Computed values

Q: What does r²SCAN+rVV10 and r²SCAN give for BaSb [P-6m2, no. 187]?
A: The strongest IR peak position is 123 cm-1, the integrated IR intensity (strongest peak) is 118 km/mol, the sum of infrared (IR) band intensities is 216 km/mol and the max. polar LO freq. is 145 cm-1.

Task: estimate the r²SCAN with HSE06 band edges result for N on O's site in CuMgVO4 [Cmcm] (site 8f at 0 0.24 0.53, in the growth that favours it most) (remark: further charges may be stable).
Answer: formation energy at the VBM for charge state 0 3.64 eV and formation energy at the VBM for charge state -1 4.39 eV

Task: estimate the r²SCAN+rVV10 result for LiSbOS [Pca2_1, no. 29].
Answer: energy above the convex hull 38 meV/atom, atomisation energy per atom 3.85 eV per atom, theoretical density 3.96 g/cm3 and SOC-corrected formation energy -1.254 eV per atom

Q: What does DFT (PBEsol) give for a neutral sulfur-on-bismuth antisite defect (3-fold site) in a sheet of Bi2Sb2S3Se3 (relative to the pure elements, supercell of 30 atoms) (remark: doubtful: it relaxed to a cell whose proportions differ from the given one's by over 8%)?
A: The formation energy is 1.59 eV.

Task: estimate the r2SCAN meta-GGA result for cadmium substituting for thallium in TlIn5S6 [P2_1/m, no. 11] (substituted fraction x = 1/4).
Answer: lattice parameter along the a axis 9.043 angstrom, lattice parameter b 3.923 angstrom, length of lattice vector c 17.40 angstrom, ⟨dNN⟩ (dopant site, 13-fold coordination) 3.620 angstrom and relative variation of the volume per atom -0.347 %

Q: What does r²SCAN+rVV10 give for the CuAlTe2 (103) [I-42d]/CuGaTe2 (103) [I-42d] interface, lattice match 2 (remark: not checked against measurements)?
A: The valence band step from CuGaTe2 to CuAlTe2 is -0.20 eV and the conduction band step from CuGaTe2 to CuAlTe2 is 0.76 eV.

Task: estimate the r²SCAN+rVV10 result for PdV2Se2S4 [C2/m, no. 12].
Answer: Pd 4d PDOS per atom integrated over occupied states 8.9, band center ε_4d − EF of occupied Pd states -3.49 eV, V 3d PDOS per atom integrated over occupied states 3.8, band center ε_3d − EF of occupied V states -2.79 eV, Se 4p PDOS per atom integrated over occupied states 4.2 and band center ε_4p − EF of occupied Se states -3.37 eV

Task: estimate the r2SCAN meta-GGA result for Sr2RhIrO8 [P-1, no. 2].
Answer: elastic modulus c45 5.2 GPa, elastic modulus c46 -5.5 GPa and elastic modulus c56 9.5 GPa